| formula | space group | case | functional | remark | result |
|---|---|---|---|---|---|
| CaMgAg<sub>2</sub>Al<sub>2</sub> | P-3m1 | - | DFT-r2SCAN | - | magnitude of C<sub>Q</sub>(Al) 8.15 MHz; highest-frequency Al NQR line 2.45 MHz |
| MgBe<sub>2</sub>P<sub>2</sub> | P-3m1 | mobile holes (h⁺) | r2SCAN with spin–orbit coupling | The undoped crystal's own electrons and holes change the coefficient by 10 μV/K or more up to 10¹⁸ per cm³ at 900 K, and the second set's often at heavier doping and lower temperature too. Those values hang on the gap, and on giving electrons and holes the same relaxation time. r2SCAN usually makes a gap too narrow. HSE06 gives these bands a gap of 1.26 eV | Seebeck coefficient at room temperature and a carrier concentration of 1e+18 cm⁻³ 494 μV/K; Seebeck coefficient at room temperature and a carrier concentration of 1e+19 cm⁻³ 303 μV/K; Seebeck coefficient at room temperature and a carrier concentration of 1e+20 cm⁻³ 137 μV/K; Seebeck coefficient at room temperature and a carrier concentration of 1e+21 cm⁻³ 36 μV/K |
| Ca2LaNbO6 | I4/m | - | MACE-MPA-0 (machine-learned potential) | - | minimum optical phonon frequency ω<sub>min</sub> at the Γ point (imaginary modes negative) -192.2 cm^-1 |
| Tl<sub>2</sub>PbS<sub>3</sub> | Immm | - | r2SCAN+rVV10 | - | average volume per atom 24.8 A^3/atom |
| BiCr4Se8 | R-3m | - | DFT-r2SCAN | - | principal component of the electric field gradient at the bismuth site -16.6 ×10²¹ V/m²; quadrupole asymmetry parameter for bismuth 0.00; magnitude of C<sub>Q</sub>(Bi) 170 MHz; highest-frequency Bi NQR line 28.3 MHz |
| InGeTe<sub>2</sub> | R-3m | biaxially strained by -1.5% in the (0001) plane | BEEF-vdW | - | minimum optical phonon frequency ω<sub>min</sub> at the Γ point (imaginary modes negative) 24.98 cm^-1 |
| Al2Ga3P3Se3 | Pm | - | DFT-PBEsol | doubtful | direction-averaged optical dielectric constant 8.614; direction-averaged n(0) 2.935 |
| Nb<sub>4</sub>Ni | C2/m | - | DFT-r2SCAN | - | minimum optical phonon frequency ω<sub>min</sub> at the Γ point (imaginary modes negative) 101.4 cm^-1 |